First-principles data

Na3Au(S2O3)2·2H2O (space group P21/c); r2SCAN meta-GGA; unit cell volume (80 atoms) 1108 Å³; volume per atom 13.85 Å³
TeO3 (space group P6322); SG4; unit cell volume 88.65 Å³; number of atoms in the cell 8
rhombohedral NaN$_{3}$; MS-PBEl; unit-cell volume (hexagonal axes) 186.6 Å³; number of formula units Z 3
Zr3TiO8 (space group I-42m); GGA-PBE; unit-cell volume 269.6 Å³; number of formula units Z 2
CoRuAl$_{2}$ (space group P4/mmm, No. 123); r2SCAN meta-GGA; volume of the unit cell 49.39 Å³; number of formula units Z 1; volume per atom 12.35 Å³
Ta$_{2}$CS (space group R$\bar{3}$m, No. 166); r2SCAN meta-GGA; unit cell volume (hexagonal axes) 165.9 Å³; number of formula units Z 3
Cu$_{4}$HfO$_{4}$ (space group P2$_{1}$, No. 4); r2SCAN meta-GGA; unit cell volume (Z = 8) 865.4 Å³
Tl$_{2}$ZnI$_{4}$ (space group P2$_{1}$/m, No. 11); r²SCAN+rVV10; cell volume V (Z = 2) 540.0 Å³